Simulation summary

r²SCAN predicts that BeCu₂Se₄Si (space group I4̄2m, No. 121) has an elastic constant C11 of 107 GPa, an elastic constant C12 of 60.3 GPa, an elastic constant C13 of 60.0 GPa, an elastic constant C33 of 112 GPa, an elastic constant C44 of 47.7 GPa and an elastic constant C66 of 48.9 GPa.

HSE gives Mg₃S₄Se₂Sn₃ (space group P3m1, No. 156) a calculated electronic band gap of 0.00 eV.

r2SCAN+rVV10 predicts that La₆NP₂S₃ (space group C2/m, No. 12) has a ħω_p of 3.08 eV, an rms band velocity at the Fermi level of 4.90 ×10⁵ m/s, a ρ0 × λ of 27.1 ×10⁻¹⁶ Ω m², a plasma frequency along the direction where it is lowest of 2.95 eV, an ωp,max of 3.16 eV and a resistivity scaling figure of merit ρλ for the best axis of 25.8 ×10⁻¹⁶ Ω m².

GGA-PBEsol predicts that CeGeZn (space group P6₃/mmc, No. 194) has a D(E) averaged from about 0.2 eV below to about 0.2 eV above EF of 2.648 states/eV per atom, a spin polarisation near the Fermi level of 64.12 %, a G_VRH of 62.47 GPa, a Hill-averaged Young's modulus of 148.1 GPa, a stiffness matrix element C11 of 184.4 GPa and a stiffness matrix element C12 of 41.48 GPa.

r²SCAN gives Ge₂InNaO₆ pyroxene a hull distance of 66 meV atom⁻¹, a cohesive energy of 4.67 eV atom⁻¹ and a ρ of 5.06 g cm⁻³.

DFT-LDA predicts that Ca₃SnTe₄ (space group Pm3̄m, No. 221) has a hole effective mass (harmonic mean over directions) of 0.047 m_0, a G_VRH of 25.80 GPa, a Hill-averaged Young's modulus of 65.00 GPa, a highest Gamma-point phonon wavenumber of the calculated cell of 177.2 1/cm, a ν_VRH of 0.260 and a polycrystalline P-wave velocity of 3.945 km s⁻¹.

HSE gives As₄Ca (space group P2₁/c, No. 14) a calculated electronic band gap of 1.15 eV.

r²SCAN gives InAlAs₂(110) covered by TaSi₂ an interface energy E_int of 1.69 J/m².

r²SCAN gives ZrFe4Al (space group F-43m) an average volume per atom of 13.6 Å³/atom.

r²SCAN gives Zr3TaPd12 (space group P4/mmm) a Vzz(Ta) of 5.82 ×10²¹ V/m², an EFG asymmetry parameter η at the Ta site of 0.00, a magnitude of e²qQ/h at the Ta site of 446 MHz and a frequency of the uppermost Ta NQR line of 95.7 MHz.

r²SCAN predicts that Cu₂PtRh (space group C2/m, No. 12) has an E_form of -0.07 eV atom⁻¹.

r²SCAN predicts that AcRu₂U (space group R3̄m, No. 166) has an Im ε_inter at ħω = 0.5 eV of 32, an Im ε_inter at ħω = 0.75 eV of 35, an Im ε_inter at ħω = 1 eV of 37, an Im ε_inter at ħω = 1.25 eV of 36, an Im ε_inter at ħω = 1.5 eV of 33 and an Im ε_inter at ħω = 2 eV of 31.

r2SCAN+rVV10 predicts that a film of tetragonal ZrSiSe(001) on orthorhombic Ir₃Si₄(100) has a work per unit area to separate the interface into two free surfaces of 0.986 J/m², a shortest interatomic distance across the interface of 2.61 Å and a contact potential difference V_CPD of 0.352 eV.

r2SCAN's bands fitted to HSE06's (with spin-orbit coupling) gives Bi₂La₄O₉ (space group P1, No. 1) an energy gap Eg of the band structure used, at the HSE06+SOC level of 3.52 eV.

r2SCAN+rVV10 gives a film of bcc Ta(100) on tetragonal AgGaS₂(110) (remark: this method failed a lab check: work of separation) a work per unit area to separate the interface into two free surfaces of 3.24 J/m².

r²SCAN gives huntite-type YGa3(BO3)4 (space group R32) a mean vibrational wavenumber of the Y sublattice of 166 1/cm, a mean vibrational wavenumber of the Ga sublattice of 237 1/cm, a mean vibrational wavenumber of the B sublattice of 908 1/cm and a mean vibrational wavenumber of the O sublattice of 529 1/cm.

r2SCAN with HSE06 band edges predicts that Mg substituting for Li in Li₄O₅Se (space group C2/c, No. 15) (8f site at (0.2, 0.34, 0.15), most favorable growth conditions for the defect) has a formation energy (charge +1, Fermi level at VBM) of -1.35 eV, a formation energy (charge 0, Fermi level at VBM) of 2.09 eV and a formation energy (charge -1, Fermi level at VBM) of 5.60 eV.

MACE-MPA-0 (machine-learned potential) predicts that PdV₈ (space group I4/mmm, No. 139) has a K0 of 187 GPa.

r²SCAN gives half-Heusler GdPtSb(100) surface (GdSb-terminated, with Pt beneath and, on the other side, Pt-terminated, with GdSb beneath) an average surface energy of the two slab faces of 1.20 J/m² and an isotropic part of the mean tensile surface stress of 0.0 N/m.

r²SCAN gives Si₂Ti₂V(100) surface (space group P4/mbm, No. 127) (9.6 Å thick) (remark: doubtful) a work function Φ of 4.03 eV.

r²SCAN gives NpSn3 (space group Pm-3m) a lowest plasmon energy of 14.11 eV, a Q_LSP (−ε′/ε″) at 633 nm of 0.57, a solar absorptivity of the opaque material of 28 %, a VLT (10 nm film) of 17 % and an average interband ε₂ between 800 and 2500 nm of 58.

r²SCAN predicts that As₈Ca₄Fe₈KNa₂P₄ (space group P1̄, No. 2) has a calculated electronic band gap of 0.00 eV.

r²SCAN predicts that Al₁₆Ir₉La₂ (space group Immm, No. 71) has a calculated electronic band gap of 0.00 eV.

r²SCAN gives Fe₅IrNi₂ (space group I4/mmm, No. 139) an Im ε_inter at ħω = 3 eV of 18 and an Im ε_inter at ħω = 5 eV of 6.4.

r²SCAN gives Eu₂FK₅O₁₃Si₄ (space group P2₁/m, No. 11) an average volume of potassium atoms by Bader partitioning of 19.2 Å³, an average volume of europium atoms by Bader partitioning of 15.3 Å³, an average volume of silicon atoms by Bader partitioning of 2.8 Å³, an average volume of oxygen atoms by Bader partitioning of 17.3 Å³ and an average volume of fluorine atoms by Bader partitioning of 15.5 Å³.

r2SCAN+rVV10 gives Bi₂CaTe₄ (space group R3̄m, No. 166) a Bader partial charge averaged over Ca sites of 1.45 e, a Bader partial charge averaged over Bi sites of 0.83 e and a Bader partial charge averaged over Te sites of -0.78 e.

r2SCAN+rVV10 gives amorphous Y45Ta24Ti22Sc9 oxide (remark: a learned potential made the glass) a high-frequency dielectric constant ε∞ of 4.39 and a static dielectric constant ε0 of 21.7.

r²SCAN predicts that O₅SiSnSr (space group C2/c, No. 15) has an average on-site force constant of Sr of 137 N/m, an average on-site force constant of Sn of 454 N/m, an average on-site force constant of Si of 680 N/m and an average on-site force constant of O of 272 N/m.

HSE predicts that InLu₅Ru₄ (space group P4/mmm, No. 123) has an average volume per atom of 19.8 Å³/atom.

r2SCAN+rVV10 predicts that C₁₅H₁₂O₇ (space group P1̄, No. 2) has a Bader partial charge averaged over C sites of 0.44 e, a Bader partial charge averaged over H sites of 0.14 e and a Bader partial charge averaged over O sites of -1.18 e.

HSE predicts that Al substituting for Ge in GeLi₂O₃ (space group Cmc2₁, No. 36) has a (+1/0) defect level above the top of the valence band of 0.97 eV, a donor ionization energy (+1/0) of 4.70 eV, an acceptor ionization energy (0/-1) of 1.64 eV and a (0/-1) defect level below the bottom of the conduction band of 4.03 eV.

HSE gives As₂O₅ (space group P2₁/c, No. 14) a calculated electronic band gap of 3.28 eV.